First-principles data

At the PBE0 level, P on Si's site next to P on Si's site in Si2N2O [Cmc21] shows a (2+/0) transition level above the valence band of 3.70 eV and a (0/2-) transition level above the valence band of 5.88 eV. At the HSE06 level, a vacancy on the H sublattice in orthorhombic KF·2H<sub>2</sub>O [Pmc2<sub>1</sub>, #26] (site 2b at 0.5 0.27 0.71) shows a (0/-) acceptor level above the valence band of 3.56 eV and a (0/-) acceptor level below the conduction band of 3.72 eV.